CaN10Nb4Ti2 (Cm, No. 8)
functional: DFT-r2SCAN
total magnetic moment: 0.00 μB per formula unit

Sr2FeTaO6 (P4/mmm)
functional: DFT-PBEsol
remark: other calculations of this phase find no net moment
total magnetic moment per formula unit: 3.47 μ_B

SbSn4Te5 (I4/mmm, No. 139)
functional: r²SCAN+rVV10
total magnetic moment per formula unit: 0.00 μB

Tl2CaTe2 (R-3m)
functional: optB86b-vdW
net moment per formula unit: 0.00 μB

Cu2Mg2O3 (Cmm2, No. 35)
functional: DFT-r2SCAN
magnetic moment per formula unit: 0.11 μB

Co5GaSi2Zn2 (P4mm, No. 99)
functional: DFT-r2SCAN
total magnetic moment per formula unit: 0.00 μB

Cl6I3Sc (R-3, No. 148)
functional: r²SCAN+rVV10
net magnetic moment: 0.00 μB/formula unit

S4SiZn2 (I-42m, No. 121)
functional: DFT-HSE06
total spin moment per formula unit: 0.00 μB

N3WY (R-3, No. 148)
functional: DFT-r2SCAN
net moment per formula unit: 0.00 μB

F6In2KMo (Fm-3m, No. 225)
functional: mBJ
remark: another spin order may be lower
magnetic moment: 3.0 μB per formula unit

BaFe2V2O8 (P1)
functional: PBE+U
remark: another spin order may be lower
total magnetic moment per formula unit: 8.00 μ_B

TiVCr2N4 (Pmmm)
functional: TASK
remark: another spin order may be lower
magnetic moment per formula unit: 7.55 μB

AsBaInTe (P21/c, No. 14)
functional: r²SCAN+rVV10
magnetic moment: 0.00 μB/formula unit

double perovskite Bi2MnNiO6 (P21/c, No. 14)
functional: DFT-r2SCAN
net moment: 5.0 μB/formula unit

AgFeSe2 (Pna21)
functional: r²SCAN+rVV10
magnetic moment per formula unit: 0.00 μB

Al4CrMo (F222, No. 22)
functional: DFT-r2SCAN
net moment per formula unit: 0.00 μB